r2SCAN gives HfMn2Ge2 (I4/mmm) an unscreened plasma frequency of 4.23 eV, an RMS Fermi velocity of 4.85 ×10⁵ m/s, a product of resistivity and mean free path of 14.6 ×10⁻¹⁶ Ω m², a smallest principal plasma frequency of 3.83 eV, a largest principal plasma frequency of 4.94 eV and a resistivity × MFP along the best axis of 12.2 ×10⁻¹⁶ Ω m². r2SCAN predicts that Ag4Mg5Ba2 (Fmmm) has an unscreened plasma frequency of 3.72 eV, an RMS Fermi velocity of 5.76 ×10⁵ m/s, a product of resistivity and mean free path of 21.9 ×10⁻¹⁶ Ω m², a smallest principal plasma frequency of 3.48 eV, a largest principal plasma frequency of 3.96 eV and a resistivity × MFP along the best axis of 19.6 ×10⁻¹⁶ Ω m².